DFT results

| formula | space group | theory | net magnetization [μB per atom] |
|---|---|---|---|
| ZnAl₂Te₄ | I4̄2m | DFT-HSE06 | 0.00 |
| Tl₂AgBrCl₃ | Amm2 | r²SCAN+rVV10 | 0.00 |
| Y₄P₃ | R3̄m | rev-vdW-DF2 | 0.00 |
| ScCoSi | Pnma | DFT-r2SCAN | 0.00 |
| Ta₅SiSb₂ | I4/mcm | r²SCAN+rVV10 | 0.00 |
| La₇ZnCl₁₂ | R3̄ | r²SCAN+rVV10 | 0.00 |
| BaMn₂Pb₂ | I4/mmm | DFT-HSE06 | 0.00 |
| NbNi₂Zn | Pmmn | DFT-r2SCAN | 0.19 |